First-principles data

ordered Cu2ZnSiSe0.5S3.5 (space group Pm, monoclinic) | optB88-vdW (remark: doubtful: it includes the strain energy of another functional's geometry) | excess enthalpy over a mechanical mixture of Pmn21 Cu2ZnSiS4 and Pmn21 Cu2ZnSiSe4: 5.295 meV/atom